- FeHfSbO6 (P4_2nm, #102), (100) face, top layer 3 O, then FeHfSb, from the bulk band edges: r2SCAN+U VBM depth below vacuum 8.21 eV
- HgVO3 (P-1, #2), (011) face: DFT-r2SCAN VBM depth below vacuum 7.90 eV
- Li2Mn(SO4)2 (P21/c), (010) surface, ending in O (out of LiO2) over SO, LiO (out of LiO2) and O, from the bulk band edges: r2SCAN+U VBM depth below vacuum 7.97 eV
- Ba3AgUS6 (R-3c, #167), (11-20) face, top layer 2 Ba, then 2 S, from the bulk band edges: r2SCAN+rVV10 VBM depth below vacuum 3.73 eV
- Rb2S5 (P2_12_12_1, #19), (011) face, top layer Rb (out of Rb2S2), then half a plane of S, RbS2 (out of Rb2S2) and S, from the bulk band edges: DFT-HSE06 VBM depth below vacuum 4.07 eV
- LaSiO3F (P-62c, #190), (10-10) face, top layer 2 O, then 2 La, from the bulk band edges: DFT-r2SCAN VBM depth below vacuum 6.17 eV
- La4Bi2S9 (Pnma, #62), (201) face, top layer LaS, then S and La, from the bulk band edges: DFT-HSE06 VBM depth below vacuum 6.04 eV
- FeGa3 (P4_2/mnm, #136), (100) face, top layer half a plane of Ga, then FeGa2, from the bulk band edges: DFT-r2SCAN VBM depth below vacuum 4.64 eV
- Nb2SiSe4 (P2_1/c, #14), (001) face, top layer 2 Se, then Nb2Si, from the bulk band edges: r2SCAN+rVV10 VBM depth below vacuum 4.78 eV
- PbSnSTe (P2_1/m, #11), (010) face, 10.8 Å thick layer: DFT-r2SCAN VBM depth below vacuum 4.54 eV
- RbPS3 (Immm, #71), (110) face, 21.4 Å thick layer: r2SCAN+D3(BJ) VBM depth below vacuum 5.31 eV
- YRhO3 (Pnma), (001) surface, ending in 2 O over O, from the bulk band edges: DFT-HSE06 VBM depth below vacuum 5.76 eV
- Ca6SeTe5 (C2/m, #12), (010) face, 6.6 Å thick layer: HISS VBM depth below vacuum 4.68 eV
- corundum-type In2O3 (R-3c, #167), (0001) face, 7.3 Å thick layer: DFT-PBEsol VBM depth below vacuum 6.77 eV [experiment: In2O3 (Ia-3): surface ionisation energy 8.15 eV]
- CrVO4-type InVO4, (011) face: DFT-r2SCAN VBM depth below vacuum 7.91 eV
- Ba2ZrVO6 (I4/mmm, #139), (110) face, top layer ZrVO4, then Ba2O2, from the bulk band edges: DFT-HSE06 VBM depth below vacuum 6.17 eV
- Ca2MgCrN4 (Pmn2_1, #31), (110) face, top layer Mg, then CaN, from the bulk band edges: DFT-HSE06 VBM depth below vacuum 3.05 eV
- Bi2W2O9 (Pbcn), (010) surface, ending in 2 O over 4 O, from the bulk band edges: DFT-r2SCAN VBM depth below vacuum 7.53 eV
- In2VTe4 (P-3m1), (0001) surface, ending in Te over In, from the bulk band edges: DFT-HSE06 VBM depth below vacuum 5.01 eV
- cubic spinel ZnIn2O4, (111) face, top layer half a plane of In, then Zn, from the bulk band edges: DFT-r2SCAN VBM depth below vacuum 5.84 eV
- CsLuCdTe3 (Cmcm), (011) surface, ending in Cd over Te, from the bulk band edges: r2SCAN+rVV10 VBM depth below vacuum 4.75 eV
- Ga2Se5 (C2/m, #12), (001) face, top layer half a plane of Se, then Se and GaSe, from the bulk band edges: DFT-HSE06 VBM depth below vacuum 5.94 eV
- BiSc3S6 (P2_1/m, #11), (001) face, top layer Sc, then S, from the bulk band edges: DFT-r2SCAN VBM depth below vacuum 5.56 eV
- TiMnIrGe (F-43m), (111) surface, ending in Mn over Ge, from the bulk band edges: DFT-HSE06 VBM depth below vacuum 3.43 eV
- KSnF3 (R-3), (10-11) surface, 5.3 Å film: DFT-HSE06 VBM depth below vacuum 6.01 eV
- Ag2HgSI2 (Cmc2_1, #36), (100) face, 6.8 Å thick layer: DFT-PBEsol VBM depth below vacuum 5.75 eV
- Ca4RuO6 (R-3c, #167), (10-11) face, top layer Ca, then O, from the bulk band edges: DFT-r2SCAN VBM depth below vacuum 3.06 eV
- C10H12FeN6O2PdS4 (P-1, #2), (110) face, top layer H, then C, H, HN, C, half a plane of H, C, H, C, HN and C, from the bulk band edges: DFT-HSE06 VBM depth below vacuum 4.73 eV
- Ba3Sn2O7 (I4/mmm), (001) surface, ending in O over Ba, from the bulk band edges: DFT-HSE06 VBM depth below vacuum 4.76 eV
- CsAu (Fm-3m), (100) surface: DFT-r2SCAN VBM depth below vacuum 4.74 eV [experiment: CsAu (Pm-3m): surface ionisation energy 4 eV (photoemission threshold)]
- BeZnSi2As4 (I-4), (101) surface, ending in half a plane of As over Zn, from the bulk band edges: DFT-HSE06 VBM depth below vacuum 4.92 eV
- wurtzite MgS, (11-20) face, 10.1 Å thick layer: r2SCAN+D4 VBM depth below vacuum 6.70 eV